Computed values

Compound & Symmetry & Method & Result \\
\hline
Mg2SnO4 & P4122 & r2SCAN meta-GGA & unit cell volume 322.6 Å³; number of formula units Z 4 \\
PaSiTe & Pmma & r2SCAN meta-GGA & unit cell volume 300.0 Å³; number of formula units Z 4 \\
Mg$_2$Au$_3$Ag$_2$Hg$_2$ & Cm & r2SCAN meta-GGA & unit cell volume (Z = 2) 329.6 Å³ \\
ZrTaCo$_6$Al$_4$ & Pmm2 & DFT (PBE) & volume of the unit cell (Z = 1) 156.4 Å³; volume per atom 13.03 Å³ \\